DFT results

compound & space group & system & functional & remark & result & measured \\
\hline
C$_{15}$H$_{8}$FNO$_{2}$ & No. 2 & - & r2SCAN+rVV10 & - & energy above the ground-state hull 247 meV/atom; E$_{coh}$ 5.60 eV/atom; crystal density 1.61 g/cc & - \\
Sc12Co6Te & Im-3 & - & r2SCAN meta-GGA & - & d ln M/d ln V 4.33; bulk modulus 77.7 GPa & - \\
Na$_{2}$O$_{7}$Ti$_{3}$ & No. 11 & - & revPBE+D3 & - & calculated direct band gap 3.19 eV & optical gap 3.7 eV (pristine, undoped, UV-vis diffuse reflectance) \\
Al$_{2}$GaP$_{3}$ & No. 160 & - & r2SCAN+rVV10 & - & magnetization M 0.00 μB per atom & - \\
La$_{6}$NZn$_{2}$ & No. 14 & - & r2SCAN meta-GGA & - & product of resistivity and electron mean free path along the least favourable axis 58.4 ×10⁻¹⁶ Ω m²; transport spin polarization 49 % & - \\
SrBi2MgSe5 & Pnma & no spin & r2SCAN meta-GGA & - & calculated electronic band gap 1.44 eV & - \\
C$_{2}$STa$_{4}$Zn & No. 187 & - & r2SCAN meta-GGA & - & crystal density 12.64 g/cc; average nearest-neighbor distance ⟨d$_{NN}$⟩ 2.307 Å; lattice constant a 3.197 Å; unit cell dimension c 12.54 Å; Ta-site bond length averaged over the 3 nearest neighbours 2.182 Å & - \\
Sr2MgCu2 & Immm & - & r2SCAN meta-GGA & - & magnetization M 0.06 μB per atom & - \\
GaGeNSr$_{2}$ & No. 11 & magnesium at the gallium position, Δμ at the growth limit of lowest defect ΔH$_{f}$ & r2SCAN with HSE06 band edges & further charges may be stable & formation energy E$_{f}$ of the defect with charge -1 for a Fermi level at the top of the valence band 0.97 eV & - \\
LuInAl2O6 & P-3m1 & - & DFT (PBEsol) & - & elastic modulus C$_{13}$ 147.1 GPa; elastic modulus C$_{33}$ 303.8 GPa; elastic modulus C$_{44}$ 123.4 GPa; Poisson's ratio (Voigt–Reuss–Hill average) 0.296; longitudinal wave velocity of the polycrystalline aggregate 6.934 km/s; speed of sound (shear waves, polycrystal) 3.735 km/s & - \\
AgCaSr$_{3}$ & No. 8 & - & r2SCAN meta-GGA & - & minimum Ca–Ag interatomic distance 3.16 Å; minimum Sr–Ag interatomic distance 3.25 Å; shortest Sr–Sr distance 4.05 Å & - \\
Cu$_{4}$NiS$_{4}$ & No. 121 & - & r2SCAN meta-GGA & - & Drude plasma frequency 2.19 eV; rms band velocity at the Fermi level 2.20 ×10⁵ m/s; figure of merit ρ$_{0λ}$ 26.0 ×10⁻¹⁶ Ω m²; plasma frequency along the direction where it is lowest 1.95 eV; maximum Drude plasma frequency 2.30 eV; resistivity–mean free path product along the best axis 23.3 ×10⁻¹⁶ Ω m² & - \\